DFT results

| crystal | space group | theory | result |
|---|---|---|---|
| hexagonal Al3Si9O3N13 | P63/m, no. 176 | DFT-r2SCAN | net magnetic moment 0.00 μB per formula unit |
| rhombohedral Mn3GeSeS3 | R3m, no. 160 | r²SCAN+rVV10 | magnetic moment 0.00 μB/formula unit |
| tetragonal Ta2WRu | P4/mmm, no. 123 | DFT-r2SCAN | magnetic moment per formula unit 0.00 μB |
| trigonal zinc titanium nitride | P3m1, no. 156 | r²SCAN+rVV10 | total spin moment 0.00 μB per formula unit |
| AgAsO2F2 | Cmmm | DFT-r2SCAN | magnetic moment 0.00 μB per formula unit |
| WNi6Sb | P-3m1 | DFT-r2SCAN | total magnetic moment 0.00 μB/formula unit |
| hexagonal delafossite silver ferrite | - | r²SCAN+U | net moment per formula unit 0.00 μB |
| Ba4Zr3S10 | P21/c | r²SCAN+rVV10 | total magnetic moment 0.00 μB/formula unit |